First-principles data

Q: What does DFT-r2SCAN give for Sc<sub>2</sub>GeS<sub>4</sub>(001) surface [Pnma] (terminated by Ge over S and S, from the bulk band edges)?
A: The surface ionization energy is 5.30 eV.

Q: What does DFT-r2SCAN give for RuOsSb4 [P2/m]?
A: The formation energy is -0.17 eV/atom.

Q: What does PBEsol+DMFT give for MoAlSb(100) surface [I4mm] (5.2-Å-thick slab)?
A: The largest lasting moment of a d shell in the paramagnet is 0.318 μB, the largest instantaneous moment of a d shell is 1.771 μB and the mass enhancement of the quasiparticles is 1.138.

Task: estimate the r²SCAN+U result for NiWO<sub>4</sub>(110) surface [P2/c] (terminated by O over O).
Answer: filled surface states above valence top 0.23 eV and tensile surface stress averaged over directions 1.9 N/m

Task: estimate the DFT-r2SCAN result for Ca<sub>3</sub>GaO(210) surface [Pm-3m] (terminated by Ca<sub>2</sub>O over CaGa and, on the other side, terminated by CaGa over Ca<sub>2</sub>O).
Answer: mean surface energy 0.95 J/m² and mean tensile surface stress averaged over directions 0.2 N/m

Q: What does r²SCAN+rVV10 give for two-layer CdCl(OH) (remark: this method failed a lab check: normal stiffness)?
A: The normal stiffness is 47.8 GPa/nm.

Task: estimate the DFT-r2SCAN result for EuSnSbO<sub>6</sub> [P312] (T = 300 K).
Answer: frequency below which heat is carried in 100 nm grains (50%) 82 cm-1 and frequency below which heat is carried in 100 nm grains (90%) 271 cm-1

Task: estimate the DFT-r2SCAN result for Au4GaGe [P4/mmm].
Answer: states at the Fermi level 0.34 per eV per atom

Q: What does r²SCAN+rVV10 give for In<sub>2</sub>Se<sub>3</sub> [Imm2] (T = 300 K)?
A: The frequency below which heat is carried (50%) is 37 cm-1 and the frequency below which heat is carried (90%) is 78 cm-1.

Task: estimate the r²SCAN+rVV10 result for Cs<sub>2</sub>SiS<sub>3</sub> [C2/m].
Answer: vibrational free energy (50 K) 34 meV/atom, vibrational free energy (100 K) 28 meV/atom, vibrational free energy (200 K) 3 meV/atom, vibrational free energy (298 K) -32 meV/atom, vibrational free energy (600 K) -179 meV/atom and vibrational free energy (1000 K) -434 meV/atom

Q: What does PBEsol+DMFT give for LiFeHfZrO6 [R3]?
A: The calculated band gap is 4.14 eV.

Q: What does r²SCAN+rVV10 give for Ca2PdSb [P21/m]?
A: The resistivity times mean free path along worst axis is 62.6 ×10⁻¹⁶ Ω m² and the spin polarisation of current is -15 %.

Task: estimate the r²SCAN+rVV10 result for C<sub>51</sub>H<sub>49</sub> glass (mass density 2.168 g cm⁻³) (remark: a learned potential made the glass; the glass is under strong stress; this method failed its lab check; its conductivities tend to be low).
Answer: Allen-Feldman thermal conductivity (100 K) 0.383 W/(m K), Allen-Feldman thermal conductivity (150 K) 0.651 W/(m K), Allen-Feldman thermal conductivity (200 K) 0.887 W/(m K), Allen-Feldman thermal conductivity (250 K) 1.09 W/(m K), Allen-Feldman thermal conductivity (400 K) 1.52 W/(m K) and Allen-Feldman thermal conductivity (500 K) 1.71 W/(m K)

Task: estimate the DFT-HSE06 result for Cu-site Mn in Co<sub>2</sub>CuAl<sub>3</sub> [P4/mmm] (on 1 of 4 sublattice sites).
Answer: density of states within about 0.4 eV of the Fermi level 0.223 states/eV per atom

Task: estimate the DFT-r2SCAN result for CaPdCd [Pnma].
Answer: reflectance (450 nm) 52 %, reflectance (550 nm) 64 %, reflectance (633 nm) 67 % and reflectance (650 nm) 67 %

Q: What does DFT-r2SCAN give for CuAu<sub>12</sub>Zn<sub>3</sub> [P4/mmm]?
A: The resistivity times mean free path along worst axis is 10.5 ×10⁻¹⁶ Ω m².

Task: estimate the DFT-r2SCAN result for SrCoNi [Imma].
Answer: interband ε2 (3 eV) 10 and interband ε2 (5 eV) 5.7

Task: estimate the r²SCAN+rVV10 result for B<sub>30</sub>C<sub>35</sub>N<sub>24</sub>Si<sub>11</sub> glass (mass density 2.765 g cm⁻³) (remark: a learned potential made the glass).
Answer: Cahill-Pohl minimum thermal conductivity at 300 K 1.8 W/(m K), Cahill-Pohl minimum thermal conductivity at high temperature 3.4 W/(m K), longitudinal speed of sound 11.7 km/s and transverse speed of sound 6.69 km/s

Q: What does AM05 give for a neutral N vacancy (next to 1 Al, 2 Ga and 1 Sc) in ordered Sc<sub>0.375</sub>Ga<sub>0.375</sub>Al<sub>0.25</sub>N [P-4] (32-site supercell) (remark: doubtful: the moment doesn't fit the electron count, so bands are partly filled on this k-mesh)?
A: The net spin moment of the cell is 0.585 μB and the largest spin moment on one atom is 0.095 μB.

Q: What does DFT-r2SCAN give for the Re<sub>3</sub>Fe/amorphous SiO<sub>2</sub> interface (remark: a learned potential made the glass)?
A: The effective work function is 4.362 eV and the work function of the parted electrode is 4.529 eV.

Task: estimate the DFT-r2SCAN result for Zr2ZnIn [P4/mmm].
Answer: electrons per atom (filled shells, In 5p) 2.3 and band centre from the Fermi level (filled shells, In 5p) -2.78 eV

Q: What does optB88-vdW give for CaIrCoSi<sub>2</sub>(100) surface [I-4m2] (7.9-Å-thick slab)?
A: The density of states within about 0.2 eV of the Fermi level is 0.501 states/eV per atom.

Q: What does AFQMC on cohesion (against r²SCAN) give for BeCdGe2P4 [I-4]?
A: The correction by AFQMC to the cohesive energy is 0.09 eV per atom.

Q: What does DFT-r2SCAN give for Rh2CrSn [P4/mmm]?
A: The states at the Fermi level is 0.57 per eV per atom.